Simulation summary

At the GGA-PBEsol level, La2NiZn (Fm-3m) shows a unit cell volume of 371.1 Å³, a number of formula units Z of 4 and a volume per atom of 23.20 Å³.

According to GGA-PBE, CsFeSbI7 (R3m) has a unit cell volume (hexagonal axes) of 1484 Å³, a number of atoms in the cell of 30 and a volume per atom of 49.45 Å³.

At the HSE level, CsAuBr2 (P4/nmm) shows a unit cell volume of 288.2 Å³, a number of atoms in the cell of 8 and a volume per atom of 36.03 Å³.

At the r2SCAN+U level, manganese tungsten oxide (Mn2WO5) (P-1) shows a unit cell volume of 191.0 Å³ and a number of atoms in the cell of 16.

At the GGA-PBEsol level, ordered Mg0.5Hg0.5Se (P-4m2) shows a unit cell volume (4 atoms) of 110.0 Å³.

At the GGA-PBE level, Pb2O3 (P21/c) shows a unit cell volume (Z = 4) of 326.2 Å³.

According to SG4, calcium tin telluride (CaSn3Te4) (Pm-3m) has a unit cell volume (Z = 1) of 246.5 Å³.

According to GGA-PBEsol, PbVCSn (P3m1) has a unit cell volume of 80.47 Å³, a number of formula units Z of 1 and a volume per atom of 20.12 Å³.

At the PET-OMAD-S (machine-learned potential) level, ruthenium aluminum silicide (Ru3AlSi2) (P-3m1) shows a unit cell volume (6 atoms) of 74.74 Å³.

According to GFN1-xTB (tight binding), zinc-blende SnGe has a unit cell volume of 226.2 Å³ and a number of formula units Z of 4.

According to HSE, Zn3STe2 (I212121) has a unit cell volume of 558.9 Å³ and a number of formula units Z of 4.

At the GGA-PBEsol level, Mg5Cd2O7 (C2/m) shows a unit cell volume of 294.9 Å³ and a number of atoms in the cell of 28.

According to r2SCAN+rVV10, BaIr4Bi12 intermetallic (Im-3) has a unit cell volume of 937.0 Å³, a number of atoms in the cell of 34 and a volume per atom of 27.56 Å³.

According to GGA-PBEsol, Cu2AuIn4 intermetallic (C2/m) has a unit cell volume of 282.7 Å³, a number of atoms in the cell of 14 and a volume per atom of 20.19 Å³.

At the GGA-PBEsol level, Mg1 O6 Ra2 Se1 (Fm-3m) shows a unit cell volume of 528.3 Å³, a number of formula units Z of 4 and a volume per atom of 13.21 Å³.

At the HSE level, samarium gallium oxide (Sm3GaO6) (Cmc2_1) shows a unit cell volume (Z = 4) of 569.2 Å³.

According to MEAM (force field), FeCoNi2 (Pmm2) has a unit cell volume of 45.05 Å³, a number of atoms in the cell of 4 and a volume per atom of 11.26 Å³.

At the mBEEF level, cesium scandium aluminum telluride (Cs2ScAlTe4) (C2) shows a unit cell volume (Z = 2) of 738.4 Å³.

According to r²SCAN, HfTaFe4 intermetallic (P-3m1) has a unit cell volume (12 atoms) of 168.1 Å³.

At the SCAN level, ordered Ge0.5Si0.5O2 (F-43m) shows a unit cell volume of 455.7 Å³ and a number of atoms in the cell of 24.

According to HSE, Ag4Ga4Se7S (P1) has a unit cell volume of 396.3 Å³, a number of formula units Z of 1 and a volume per atom of 24.77 Å³.

According to PBEsol0, Cd1 Cu2 Se2 Si1 Te2 (Fmm2) has a unit cell volume (32 atoms) of 782.6 Å³.

At the MACE-MPA-0 (machine-learned potential) level, Sc5Fe intermetallic (C2/m) shows a unit cell volume of 260.9 Å³ and a number of atoms in the cell of 12.

At the r2SCAN+rVV10 level, Br2 Cl2 Zr1 (P2/c) shows a unit cell volume (10 atoms) of 301.2 Å³.

At the GGA-PBEsol level, tantalum zirconium silicide (TaZrSi) (I4/mmm) (remark: doubtful: it relaxed to a cell whose proportions differ from the given one's by over 8%) shows a unit cell volume (Z = 4) of 206.6 Å³.

According to r²SCAN, cadmium hafnium nitride (CdHfN2) (P3m1) has a unit cell volume (4 atoms) of 54.56 Å³ and a volume per atom of 13.64 Å³.

At the GGA-PBEsol level, CuBiS2 (R3m) shows a unit cell volume (hexagonal axes, Z = 3) of 270.6 Å³.

At the r²SCAN level, calcium yttrium palladium boride (CaYPd6B) (F-43m) shows a unit cell volume (Z = 4) of 574.9 Å³ and a volume per atom of 15.97 Å³.

According to r2SCAN+D4, Sb5 Te4 (P-3m1) has a unit cell volume (9 atoms) of 281.9 Å³ and a volume per atom of 31.32 Å³.

According to GGA-PBEsol, Pt3Ni4 intermetallic (R3) has a unit cell volume (hexagonal axes) of 264.3 Å³ and a number of formula units Z of 3.

According to GGA-PBE, hafnium molybdenum nitride (HfMo3N4) (C2/m) has a unit cell volume (16 atoms) of 168.8 Å³ and a volume per atom of 10.55 Å³.

According to PET-OMAD-S (machine-learned potential), Ca2MgNP (P4/mmm) has a unit cell volume of 91.47 Å³, a number of formula units Z of 1 and a volume per atom of 18.29 Å³.